First-principles data

Crystal & Theory & Remark & Result \\
\hline
amorphous Ta$_{0.71}$Ti$_{0.23}$Ba$_{0.06}$O$_{2.29}$ & r2SCAN+rVV10 & a learned potential made the glass & harmonic specific heat at 100 K 0.143 J g⁻¹ K⁻¹; harmonic specific heat at 150 K 0.209 J g⁻¹ K⁻¹; harmonic specific heat at 200 K 0.260 J g⁻¹ K⁻¹; harmonic specific heat at 250 K 0.299 J g⁻¹ K⁻¹; harmonic specific heat at room temperature 0.329 J g⁻¹ K⁻¹; harmonic specific heat at 400 K 0.368 J g⁻¹ K⁻¹ \\
amorphous Ge$_{0.49}$Te$_{0.29}$Se$_{0.14}$Si$_{0.08}$ & r2SCAN+rVV10 & a learned potential made the glass & harmonic specific heat at 500 K 0.284 J g⁻¹ K⁻¹; harmonic specific heat at 600 K 0.286 J g⁻¹ K⁻¹ \\
amorphous Zr$_{0.47}$Cu$_{0.31}$Al$_{0.13}$Ni$_{0.09}$ & r2SCAN & a learned potential made the glass & harmonic specific heat at 100 K 0.229 J g⁻¹ K⁻¹; harmonic specific heat at 150 K 0.283 J g⁻¹ K⁻¹; harmonic specific heat at 200 K 0.309 J g⁻¹ K⁻¹; harmonic specific heat at 250 K 0.322 J g⁻¹ K⁻¹; harmonic specific heat at room temperature 0.330 J g⁻¹ K⁻¹; harmonic specific heat at 400 K 0.338 J g⁻¹ K⁻¹ \\
amorphous Ta$_{0.56}$Ti$_{0.37}$Nb$_{0.07}$O$_{2.31}$ & r2SCAN+rVV10 & a learned potential made the glass & harmonic specific heat at 500 K 0.446 J g⁻¹ K⁻¹; harmonic specific heat at 600 K 0.463 J g⁻¹ K⁻¹ \\